## cotunnite-type SrH2 in Pnma
PBEsol results
cell volume: 171.1 Å³
number of atoms in the cell: 12